Simulation summary

La<sub>2</sub>GeS<sub>5</sub> (space group P2<sub>1</sub>/c, monoclinic)
functional: r²SCAN
vibrational entropy (50 K): 27.2 J/(mol K)
vibrational entropy (100 K): 84.8 J/(mol K)
vibrational entropy (200 K): 183.2 J/(mol K)
vibrational entropy (298 K): 252.8 J/(mol K)
vibrational entropy (600 K): 385.6 J/(mol K)
vibrational entropy (1000 K): 486.4 J/(mol K)

AgZn3 (space group P63/mmc)
functional: r²SCAN
energy above hull: 8 meV/atom
cohesive energy: 1.85 eV/atom
states at Fermi level: 0.21 per eV per atom
unenhanced Sommerfeld coefficient: 1.92 mJ/(mol K²)
density: 8.54 g/cm³